* Nb2Te [P4/nmm, tetragonal], (001) slab, Te termination above Nb: r2SCAN+rVV10 work of cleavage 32.0 meV/Å², mean tensile surface stress (τ11 + τ22)/2 0.1 N/m
* molybdenum sulfide selenide (MoSeS) [P-3m1, trigonal], (0001) slab, S termination above Mo: r2SCAN+rVV10 work of cleavage 24.2 meV/Å², mean tensile surface stress (τ11 + τ22)/2 0.0 N/m